| Compound | Symmetry | System | Functional | Remark | γ_surf [J m-2] |
|---|---|---|---|---|---|
| AsMnNi (112) surface | Pnma | - | r2SCAN | - | 1.01 |
| Hf2NZr (110) surface | Cmmm | terminated by a half-occupied layer of Zr over Hf | r2SCAN | - | 2.18 |
| double perovskite Ca2MgO6W (001) surface | - | terminated by a half-occupied layer of Ca2O2 over 2 O | r2SCAN | - | 1.46 |
| La3Mn2N6 | I4/mmm | (118) surface | r2SCAN | - | 0.98 |
| rock-salt BrK (001) surface | - | d_slab = 13.1 Å | HSE06 | - | 0.11 |
| Sr2Sb2O2S3 | C2/m | (001) surface, ending in half a plane of S over Sb | r2SCAN | - | 0.29 |
| HgZn2SbI3 | Pmm2 | (100) surface | r²SCAN+rVV10 | - | 0.21 |
| CaLa2Ni2 (100) surface | Cmmm | d_slab = 4.1 Å | r²SCAN+rVV10 | - | 0.93 |
| Mo4Ta5 (100) surface | I4/mmm | d_slab = 14.5 Å | HSE06 | doubtful: it includes the strain energy of another functional's geometry | 3.72 |
| Ge5O12Sn (10-13) surface | P-31m | - | r2SCAN | - | 1.11 |
| Be12Nb (110) surface | I4/mmm | terminated by a half-occupied layer of Be over 2 Be and 2 Be | r2SCAN | - | 2.55 |
| Cu2HgS4Si (001) surface | I-42m | - | r2SCAN | may be polar | 1.17 |
| B2NbTa2 (210) surface | P4/mbm | - | r2SCAN | - | 3.45 |
| Ga2O7Si2 (110) surface | C2/m | - | r2SCAN | - | 0.67 |
| BiFeO3 (11-1) surface | Cc | - | r²SCAN+U | - | 0.74 |
| AgBaNbO6Ti (211) surface | F-43m | - | r2SCAN | - | 0.87 |